| formula | symmetry | theory | charge neutrality level above the VBM [eV] |
|---|---|---|---|
| CaCdAsF | P4/nmm | an estimate of the branch point (r2SCAN+rVV10) | -0.28 |